Computed values

| formula | space group | method | result |
|---|---|---|---|
| monoclinic TlInCl₆ | C2 | rev-vdW-DF2 | volume of the conventional unit cell 436.4 Å³; number of atoms in the cell 16 |
| Ba3ThB24 | Im-3m | DFT (r2SCAN) | unit-cell volume (Z = 2) 599.2 Å³ |
| monoclinic K₂BiBS₄ | P2₁/m | r2SCAN+rVV10 | unit cell volume (Z = 2) 413.9 Å³; volume per atom 25.87 Å³ |
| triclinic C₁₃H₁₁CoNO₆ | P1̄ | r2SCAN+rVV10 | volume of the unit cell (Z = 2) 594.6 Å³ |
| monoclinic Ag₂MgSiSe₃S | Pc | DFT (r2SCAN) | unit cell volume 388.5 Å³; number of formula units Z 2 |
| monoclinic CsRb₅Cl₂Br₄ | C2/m | DFT (r2SCAN) | cell volume V (24 atoms) 979.9 Å³ |
| hexagonal CdO | P6₃mc | DFT (LDA) | conventional cell volume 126.8 Å³; number of formula units Z 4 |
| triclinic AuFeIBr₃ | P1 | r2SCAN+D3(BJ) | cell volume (6 atoms) 192.0 Å³ |
| Ta5Mo3 | R32 | AM05 | cell volume V (hexagonal axes, 24 atoms) 408.9 Å³; volume per atom 17.04 Å³ |
| tetragonal HfGeSi₄N₈ | I4̄ | GFN1-xTB (tight binding) | unit-cell volume 316.6 Å³; number of atoms in the cell 28; volume per atom 11.31 Å³ |
| monoclinic Mn₂P₅O₁₆ | P2/c | DFT (r2SCAN) | unit cell volume (Z = 2) 610.4 Å³ |
| elpasolite K₂NaScF₆ | Fm3̄m | CHGNet 0.3.0 (machine-learned potential) | cell volume V 637.3 Å³; number of atoms in the cell 40 |
| monoclinic ZrTi₃O₈ | P2/m | rigid-ion Morse (force field) | unit cell volume 132.5 Å³; number of formula units Z 1 |
| Co2IrSi3 | P4/mmm | hybrid DFT (HSE06) | unit cell volume (Z = 1) 67.01 Å³; volume per atom 11.17 Å³ |
| rhombohedral NaInO₂ | R3̄m | MS-B86bl | unit cell volume (hexagonal axes) 154.8 Å³; number of atoms in the cell 12 |
| monoclinic Pb₄Te₂SeS | Cm | DFT-PBEsol | conventional cell volume 470.1 Å³; number of atoms in the cell 16; volume per atom 29.38 Å³ |
| rhombohedral BaPbI | R3̄m | vdW-DF3-opt1 | unit cell volume (hexagonal axes) 764.8 Å³; number of formula units Z 6; volume per atom 42.49 Å³ |
| orthorhombic Cs₃CrF₇ | Pbam | r2SCAN+U | cell volume (22 atoms) 436.5 Å³ |
| orthorhombic tridymite (SiO₂) | C222₁ | PET-OMAD-S (machine-learned potential) | cell volume V (24 atoms) 368.1 Å³; volume per atom 15.34 Å³ |
| orthorhombic Ag | Amm2 | r2SCAN+rVV10 | unit-cell volume (106 atoms) 1993 Å³ |
| rhombohedral AuAg | R3̄m | DFT-PBE | volume of the conventional unit cell (hexagonal axes, Z = 3) 107.9 Å³ |
| rhombohedral ordered InP₀.₇₅As₀.₂₅ | R3m | DFT (r2SCAN) | volume of the unit cell (hexagonal axes, 24 atoms) 634.1 Å³ |
| tetragonal ZrTaRu₂ | P4/mmm | HISS | cell volume 65.15 Å³; number of atoms in the cell 4 |
| TiNbMoGe | P4mm | DFT-PBEsol | unit cell volume (Z = 1) 62.84 Å³ |
| SrSbNO2 | Ima2 | DFT (r2SCAN) | volume of the unit cell 262.7 Å³; number of atoms in the cell 20 |
| LaAu4Ag2 | I4/mmm | DFT-PBEsol | cell volume 272.8 Å³; number of formula units Z 2 |
| monoclinic CuMoS₂ | Pc | r2SCAN+rVV10 | conventional cell volume (32 atoms) 526.7 Å³ |
| hexagonal LuNi₄C | P6/mmm | DFT (r2SCAN) | volume of the conventional unit cell 140.0 Å³; number of atoms in the cell 12; volume per atom 11.67 Å³ |
| orthorhombic Nb₆Mo₂WPt₃ | Immm | DFT-PBEsol | volume of the unit cell 393.8 Å³; number of atoms in the cell 24; volume per atom 16.41 Å³ |
| AuInSn2 | P-3m1 | DFT-PBE | unit cell volume (4 atoms) 109.4 Å³ |
| ferroelectric LiTaO3 | R3c | optB88-vdW | cell volume (hexagonal axes) 320.1 Å³; number of formula units Z 6; volume per atom 10.67 Å³ |
| KZnCoH6 | P312 | DFT-PBEsol | unit cell volume 94.24 Å³; number of atoms in the cell 9 |